DFT results

According to MACE-MPA-0 (machine-learned potential), InLaCuGa2 (I-4m2) has an energy of formation of -0.45 eV/atom.

At the GGA-PBEsol level, the (210) surface of Os2TiAl (Fm-3m) shows a work function of 4.47 eV.

At the r²SCAN level, AgO₂Y (No. 166) shows a volume of 16.5 Å³/atom.

At the r²SCAN+rVV10 level, C₁₆H₁₄O₄S₂ (No. 2) shows a mean Bader charge (C) of 0.22 e, a mean Bader charge (H) of 0.07 e, a mean Bader charge (O) of -1.19 e and a mean Bader charge (S) of 0.09 e.